First-principles data

Q: What does r²SCAN, harmonic, at constant volume give for Al2TaLi (P4/mmm)?
A: The Cv (r2SCAN, harmonic, T = 298 K) is 85.2 J/(mol K).

Q: What does r²SCAN+rVV10 give for KNaN (C2/m)?
A: The energy above hull (E_hull) is 33 meV/atom, the E_coh is 2.38 eV atom⁻¹, the total DOS at the Fermi energy is 0.34 per eV per atom, the Sommerfeld parameter γ from the bare DOS at EF is 2.43 mJ/(mol K²) and the crystallographic density Dx is 1.44 g/cc.

Task: estimate the PBEsol+DMFT result for Sc3Pd2In3 (P-62m).
Answer: linear specific heat coefficient γ 11.048 mJ/(mol K²)

Task: estimate the PBEsol+DMFT result for TiCo4Ge3 (I4/mmm) (+1.2% biaxial strain in the (001) plane).
Answer: linear specific heat coefficient γ 47.192 mJ/(mol K²)

Task: estimate the r2SCAN result for Cu2Si (Cmcm).
Answer: energy above hull (E_hull) 89 meV/atom, E_coh 4.13 eV atom⁻¹, total DOS at the Fermi energy 0.16 per eV per atom, Sommerfeld parameter γ from the bare DOS at EF 1.14 mJ/(mol K²) and crystallographic density Dx 7.22 g/cc

Task: estimate the PBEsol+DMFT result for MoNb2ZrS8 (Pmm2).
Answer: linear specific heat coefficient γ 25.07 mJ/(mol K²)

Task: estimate the PBEsol+DMFT result for Al2PtCo (P2_1) (+1.5% uniaxial strain along [100]).
Answer: linear specific heat coefficient γ 12.428 mJ/(mol K²)

Q: What does PBEsol+DMFT give for CrTi2HfC4 (C2/m)?
A: The linear specific heat coefficient γ is 21.024 mJ/(mol K²).

Q: What does r2SCAN give for Zn4AuCu4 (I4/mmm)?
A: The energy above hull (E_hull) is 29 meV/atom, the E_coh is 2.87 eV atom⁻¹, the total DOS at the Fermi energy is 0.26 per eV per atom, the Sommerfeld parameter γ from the bare DOS at EF is 5.58 mJ/(mol K²), the crystallographic density Dx is 10.03 g/cc and the formation energy with SOC is -0.106 eV atom⁻¹.

Task: estimate the r²SCAN+rVV10, harmonic, at constant volume result for MgCd4Te5 (I-4) (element: Te).
Answer: Cv (r2SCAN, harmonic, T = 298 K) 241 J/(mol K)

Q: What does r2SCAN give for LiHo4Ge4 (Pnma)?
A: The energy above hull (E_hull) is 0.0 meV/atom, the total DOS at the Fermi energy is 0.37 per eV per atom, the Sommerfeld parameter γ from the bare DOS at EF is 7.92 mJ/(mol K²) and the crystallographic density Dx is 8.03 g/cc.

Task: estimate the r2SCAN result for Mg3Ca2Sr2 (Cmmm).
Answer: energy above hull (E_hull) 91 meV/atom, E_coh 1.84 eV atom⁻¹, total DOS at the Fermi energy 0.79 per eV per atom, Sommerfeld parameter γ from the bare DOS at EF 13.02 mJ/(mol K²) and crystallographic density Dx 2.11 g/cc

Q: What does r2SCAN give for LiHoGe (P-62m)?
A: The constant-volume heat capacity at 50 K is 21.3 J/(mol K), the constant-volume heat capacity at 100 K is 42.3 J/(mol K), the constant-volume heat capacity at 200 K is 61.2 J/(mol K), the constant-volume heat capacity at 298 K is 67.8 J/(mol K), the constant-volume heat capacity at 600 K is 72.9 J/(mol K) and the constant-volume heat capacity at 1000 K is 74.1 J/(mol K).

Q: What does PBEsol+DMFT give for PdNi2In (P4/mmm) (+2% biaxial strain in the (001) plane, other dimensions held)?
A: The linear specific heat coefficient γ is 32.552 mJ/(mol K²).

Q: What does r2SCAN give for InZn2Mg8 (C2/m)?
A: The energy above hull (E_hull) is 68 meV/atom, the E_coh is 1.75 eV atom⁻¹, the total DOS at the Fermi energy is 0.40 per eV per atom, the Sommerfeld parameter γ from the bare DOS at EF is 10.3 mJ/(mol K²) and the crystallographic density Dx is 3.08 g/cc.

Q: What does r2SCAN give for Sn3Hf5Ge (P6_3/mcm)?
A: The energy above hull (E_hull) is 0.0 meV/atom, the E_coh is 5.63 eV atom⁻¹, the total DOS at the Fermi energy is 0.41 per eV per atom, the Sommerfeld parameter γ from the bare DOS at EF is 8.64 mJ/(mol K²), the crystallographic density Dx is 11.78 g/cc and the formation energy with SOC is -0.583 eV atom⁻¹.